With r2SCAN, we obtain for CaNaB5O9 (space group P21/c) a ∂E_g/∂p of 92.2 meV/GPa, a calculated bandgap volume deformation potential α_V of -5.08 eV, a calculated V(∂E_g^dir/∂V) of -5.08 eV and an incompressibility K of 55.1 GPa. With r2SCAN+rVV10, we obtain for C6H6N4O3Pb (space group P-1) a ∂E_g/∂p of -52.7 meV/GPa, a calculated bandgap volume deformation potential α_V of 1.15 eV, a calculated V(∂E_g^dir/∂V) of 1.25 eV and an incompressibility K of 21.7 GPa. Calculations on NbCa2N3 (space group C2/c) with r2SCAN yield a ∂E_g/∂p of -25.9 meV/GPa, a calculated bandgap volume deformation potential α_V of 2.73 eV, a calculated V(∂E_g^dir/∂V) of 1.37 eV and an incompressibility K of 106 GPa. Calculations on VSrK2B5O12 (space group P21) with r2SCAN yield a ∂E_g/∂p of 22.5 meV/GPa, a calculated bandgap volume deformation potential α_V of -1.06 eV, a calculated V(∂E_g^dir/∂V) of -0.99 eV and an incompressibility K of 47.0 GPa. With r2SCAN, we obtain for K2Mo4O13 (space group P-1) a ∂E_g/∂p of -13.3 meV/GPa, a calculated bandgap volume deformation potential α_V of 0.37 eV, a calculated V(∂E_g^dir/∂V) of 0.33 eV and an incompressibility K of 27.9 GPa. With r2SCAN+rVV10, we obtain for CsRb5Br6 (space group C2/m) a ∂E_g/∂p of 169 meV/GPa, a calculated bandgap volume deformation potential α_V of -2.59 eV, a calculated V(∂E_g^dir/∂V) of -2.59 eV and an incompressibility K of 15.3 GPa. With r2SCAN+rVV10, we obtain for C15H11NOS2 (space group P-1) a ∂E_g/∂p of -199 meV/GPa, a calculated bandgap volume deformation potential α_V of 2.11 eV, a calculated V(∂E_g^dir/∂V) of 2.08 eV and an incompressibility K of 10.6 GPa. With r2SCAN, we obtain for Fe2As3P (space group Pm) a ∂E_g/∂p of 5.4 meV/GPa, a calculated bandgap volume deformation potential α_V of -0.84 eV, a calculated V(∂E_g^dir/∂V) of -1.31 eV and an incompressibility K of 156 GPa.